First-principles data

With r²SCAN, we obtain for ScMgCuAu (F4̄3m, #216) a states at the Fermi level per eV per atom of its element (Sc 3d) of 1.08, a states at the Fermi level per eV per atom of its element (Cu 3d) of 0.10 and a states at the Fermi level per eV per atom of its element (Au 5d) of 0.073. With r²SCAN, we obtain for YCrOSe₂ (C2/m, #12) a states at the Fermi level per eV per atom of its element (Y 4d) of 0.009, a states at the Fermi level per eV per atom of its element (Cr 3d) of 0.12, a states at the Fermi level per eV per atom of its element (O 2p) of 0.001 and a states at the Fermi level per eV per atom of its element (Se 4p) of 0.020. With r2SCAN+rVV10, we obtain for Ba2Rh3Bi5 (Ibam) a states at the Fermi level per eV per atom of its element (Ba 5d) of 0.22, a states at the Fermi level per eV per atom of its element (Rh 4d) of 0.57, a states at the Fermi level per eV per atom of its element (Bi 6s) of 0.042 and a states at the Fermi level per eV per atom of its element (Bi 6p) of 0.32. With r²SCAN, we obtain for Sc₃Fe₂Sn₄ (C2/m, #12) a states at the Fermi level per eV per atom of its element (Sc 3d) of 0.59, a states at the Fermi level per eV per atom of its element (Fe 3d) of 0.59, a states at the Fermi level per eV per atom of its element (Sn 5s) of 0.012 and a states at the Fermi level per eV per atom of its element (Sn 5p) of 0.20. With r²SCAN, we obtain for Mg₁₄MnSn (Amm2, #38) a states at the Fermi level per eV per atom of its element (Mn 3d) of 0.59, a states at the Fermi level per eV per atom of its element (Sn 5s) of 0.044 and a states at the Fermi level per eV per atom of its element (Sn 5p) of 0.39. Calculations on Ca5Rh2Zn5 (C2/m) with r²SCAN yield a states at the Fermi level per eV per atom of its element (Ca 3d) of 0.45, a states at the Fermi level per eV per atom of its element (Rh 4d) of 0.37 and a states at the Fermi level per eV per atom of its element (Zn 3d) of 0.007. With r²SCAN, we obtain for In7Ga (Fm-3m) a states at the Fermi level per eV per atom of its element (In 5s) of 0.15, a states at the Fermi level per eV per atom of its element (In 5p) of 0.31, a states at the Fermi level per eV per atom of its element (Ga 4s) of 0.13 and a states at the Fermi level per eV per atom of its element (Ga 4p) of 0.42. Calculations on MgW4Ir5 (P4/mmm) with r²SCAN yield a states at the Fermi level per eV per atom of its element (W 5d) of 0.53 and a states at the Fermi level per eV per atom of its element (Ir 5d) of 0.36. With r²SCAN, we obtain for CaLa₂Au (Cmcm, #63) a states at the Fermi level per eV per atom of its element (Ca 3d) of 0.56, a states at the Fermi level per eV per atom of its element (La 5d) of 1.13, a states at the Fermi level per eV per atom of its element (La 4f) of 0.11 and a states at the Fermi level per eV per atom of its element (Au 5d) of 0.071. Calculations on FeRu₅Ga₆ (Immm, #71) with r²SCAN yield a states at the Fermi level per eV per atom of its element (Fe 3d) of 0.34, a states at the Fermi level per eV per atom of its element (Ru 4d) of 0.45, a states at the Fermi level per eV per atom of its element (Ga 4s) of 0.008 and a states at the Fermi level per eV per atom of its element (Ga 4p) of 0.094. With r²SCAN, we obtain for NiRhZn4 (C2/m) a states at the Fermi level per eV per atom of its element (Ni 3d) of 0.36, a states at the Fermi level per eV per atom of its element (Rh 4d) of 0.44 and a states at the Fermi level per eV per atom of its element (Zn 3d) of 0.009. With r²SCAN, we obtain for Ca₄Cu₅Si₃ (Cm, #8) a states at the Fermi level per eV per atom of its element (Ca 3d) of 0.29, a states at the Fermi level per eV per atom of its element (Cu 3d) of 0.057 and a states at the Fermi level per eV per atom of its element (Si 3p) of 0.28.